DFT results

Pmmn Cu$_{3}$Sn(100) on top of P4$_{2}$/mnm SnO$_{2}$(101) was studied in r2SCAN+rVV10, where its shortest interfacial contact distance equals 1.96 Å and its interface dipole equals -1.17 eV.

Ba$_{2}$Ca$_{6}$Pt (Fm$\bar{3}$m, cubic) was studied in r²SCAN, where its d$_{NN}$(Ca–Pt) equals 2.84 Å and its d$_{NN}$(Ba–Ca) equals 4.11 Å.

Within r²SCAN, Ca2SnGe (Amm2) is found to have an average partial charge on calcium by Bader partitioning of 1.35 e, an average partial charge on tin by Bader partitioning of -1.26 e and an average partial charge on germanium by Bader partitioning of -1.45 e.

Within revPBE0+SOC, P$_{2}$TeO$_{8}$ (C2/m, monoclinic) is found to have a calculated band gap of 4.1 eV.

Holes in RuGa$_{2}$ (Fddd, orthorhombic) was studied in HSE06 + spin-orbit coupling, where its maximum power factor divided by relaxation time at 300 K with a Seebeck coefficient magnitude of at least 100 μV/K equals 2.0 ×10¹⁰ W/(m K² s), its maximum power factor divided by relaxation time at 600 K with a Seebeck coefficient magnitude of at least 100 μV/K equals 10 ×10¹⁰ W/(m K² s) and its maximum power factor divided by relaxation time at 900 K with a Seebeck coefficient magnitude of at least 100 μV/K equals 30 ×10¹⁰ W/(m K² s).

Within r2SCAN+rVV10, TlInBi (P$\bar{6}$m2, hexagonal) is found to have a DOS at the Fermi level of 0.44 per eV per atom.

BaGa$_{2}$Sb$_{2}$ (Pnma, orthorhombic) was studied in r2SCAN+rVV10, where its ΔE$_{hull}$ equals 0.0 meV atom⁻¹, its atomization energy per atom equals 3.44 eV/atom, its crystallographic density D$_{x}$ equals 5.94 g/cm³ and its formation energy E$_{f}$ calculated with spin–orbit coupling (SOC) equals -0.664 eV/atom. When BaGa2Sb2 (Pnma) is measured, the density is 5.95 g/cm³ (orthorhombic, calculated from X-ray cell).

Within r2SCAN+U, Fe and Na on each other's sites in NaFe$_{3}$(SO$_{4}$)$_{2}$(OH)$_{6}$ (C2, monoclinic) (charge: 0) is found to have a formation energy of a close antisite pair of 3.06 eV.

NbNiGe (Pnma, orthorhombic) was studied in r²SCAN, where its ⟨ε$_{2}$^inter⟩ (800–2500 nm) equals 31.

Within r2SCAN + spin-orbit coupling, holes in Ag2CdSnSe2S2 (Fmm2) (remark: The undoped crystal's own electrons and holes change the coefficient by 10 μV/K or more up to 10¹⁹ per cm³ at 600 K and up to 10²⁰ at 900 K, and the second set's often at heavier doping and lower temperature too. Those values, of which some even have their sign reversed, hang on the gap, and on giving electrons and holes the same relaxation time. r2SCAN usually makes a gap too narrow. HSE06 gives these bands a gap of 0.91 eV) is found to have a maximum power factor divided by relaxation time at 300 K with a Seebeck coefficient magnitude of at least 100 μV/K of 12 ×10¹⁰ W/(m K² s).

Within HSE12, Ba$_{2}$Ag$_{3}$Ga (Pmm2, orthorhombic) is found to have a bulk elastic modulus of 31 GPa.

ScZr2NbZn8 (R3m) was studied in r²SCAN, where its bulk elastic modulus equals 115 GPa.

C$_{9}$H$_{11}$ClN$_{4}$ (P$\bar{1}$, triclinic) was studied in r2SCAN+rVV10, where its per-atom electron population of the occupied C(2p) states equals 2.7, its band center ε_2p − E$_{VBM}$ of occupied C states equals -5.15 eV, its per-atom electron population of the occupied H(1s) states equals 0.7, its band center ε_1s − E$_{VBM}$ of occupied H states equals -4.97 eV, its per-atom electron population of the occupied N(2p) states equals 3.5 and its band center ε_2p − E$_{VBM}$ of occupied N states equals -3.82 eV.

Within r²SCAN, a dilute Sn solute in YNi$_{2}$Al$_{3}$ (P6/mmm, hexagonal) (remark: it replaces Al; with a chemical potential of -0.92 eV for the replaced atom) is found to have a solution enthalpy referenced to the pure solute element of -0.32 eV.

Within r²SCAN, LaNiPtAl$_{5}$ (Imm2, orthorhombic) is found to have a ⟨ε$_{2}$^inter⟩ (800–2500 nm) of 27.

Ta8MnMo (P-1) (at 5 GPa) was studied in HSE06, where its volume per atom equals 17 Å3/atom.

Mg$_{3}$ZrTi$_{2}$N$_{6}$ (C2/m, monoclinic) was studied in r²SCAN, where its second-order elastic constant C$_{46}$ equals -23.8 GPa.

Ca5Au3 (I4/mcm) was studied in r²SCAN, where its σ$_{abs}$/V for a small spherical nanoparticle in water at λ = 400–700 nm equals 57 μm²/μm³ and its σ$_{abs}$/V for a small spherical nanoparticle in water at λ = 700–1350 nm equals 4.9 μm²/μm³.

Within perturbation theory (r2SCAN), SiSe (Cmc2$_{1}$, orthorhombic) is found to have an ε$_{inf}$ specified in the AMSET settings of 7.3.

Within r2SCAN+rVV10, C$_{15}$H$_{10}$Br$_{2}$ClHgN$_{3}$O (P$\bar{1}$, triclinic) is found to have a d$_{NN}$(Hg–Br) of 2.46 Å.

Within r2SCAN+rVV10, amorphous Zr$_{0.53}$La$_{0.23}$Hf$_{0.12}$Ti$_{0.12}$O$_{1.885}$ (remark: a learned potential made the glass) is found to have a glass-limit thermal conductivity at 300 K from Cahill's formula of 0.94 W/m·K, a high-temperature limit of the Cahill-Pohl minimum thermal conductivity of 1.1 W/m·K, a longitudinal acoustic (LA) sound velocity v$_{LA}$ of 5.34 km s⁻¹ and a transverse acoustic velocity of 2.71 km s⁻¹.

Within r²SCAN, TaFeRhIr (I-4m2) is found to have a DOS at E$_{F}$ with SOC of 0.42 per eV per atom and an E$_{coh}$ with spin-orbit coupling of 6.43 eV/atom.

Ra$_{2}$Mn$_{2}$OSe$_{2}$F$_{2}$ (I4/mmm, tetragonal) was studied in r²SCAN, where its V$_{zz}$(Ra) equals -4.96 ×10²¹ V/m², its Ra quadrupolar asymmetry parameter η$_{Q}$ equals 0.00, its V$_{zz}$(Mn) equals -6.42 ×10²¹ V/m², its Mn quadrupolar asymmetry parameter η$_{Q}$ equals 0.16, its Mn quadrupolar coupling constant C$_{Q}$ (absolute value) equals 51.2 MHz and its max. NQR freq. (Mn) equals 15.3 MHz.

Within r²SCAN, YFe4In (F-43m) is found to have a DOS at the Fermi level of 0.45 per eV per atom.

P6$_{3}$/mmc Dy(10$\bar{1}$0) on top of P4/nmm Ba$_{2}$OTe(001) was studied in r2SCAN+rVV10, where its shortest interfacial contact distance equals 3.45 Å and its interface dipole equals 1.60 eV.

Within r²SCAN, SrAgAs (P6$_{3}$/mmc, hexagonal) is found to have a coefficient of thermal expansion (CTE) in the a direction at 300 K of 14.0 ×10⁻⁶ K⁻¹, a thermal expansion coefficient along the b axis at 300 K of 14.0 ×10⁻⁶ K⁻¹ and a linear thermal expansion coefficient along the c axis at 300 K of 18.9 ×10⁻⁶ K⁻¹.

RbBi$_{2}$Cl$_{7}$ (Cmmm, orthorhombic) was studied in r2SCAN+rVV10 shifted to the HSE06 gap, where its refractive index at 589 nm for light polarized along a equals 2.13, its refractive index at 589 nm for light polarized along b equals 2.20 and its refractive index along the c axis at 589 nm equals 2.30.

La$_{3}$Cu$_{2}$Zn$_{4}$ (C2/m, monoclinic) ([100]–[010] shear strain: +2.4%) was studied in r²SCAN, where its density of states within about 0.2 eV of the Fermi energy equals 0.800 states/eV per atom, its strain energy per atom equals 0.696 meV atom⁻¹ and its shearing stress (τ) equals 0.419 GPa.

Within r²SCAN, Sc$_{2}$Mg$_{2}$PdPt$_{2}$Zn (P$\bar{4}$m2, tetragonal) is found to have a L* (CIELAB colour) of 78, an a* of 11, a b* of 17 and a metric chroma C*$_{ab}$ of 20.

The (201) surface of Lu6Al2C (P4/mmm) was studied in r2SCAN+rVV10, where its workfunction equals 3.3 eV.

Within HSEsol, Zr$_{4}$ZnGa (I422, tetragonal) is found to have a volume per atom of 20 Å3/atom.

Within r2SCAN+SOC, lanthanum incorporated on the barium sublattice (next to 12 Ba) in Ba$_{3}$Sr (P$\bar{6}$m2, hexagonal) (sublattice concentration 1/27) (remark: doubtful: it includes the strain energy of another functional's geometry) is found to have an energy of substitution of 0.7 eV.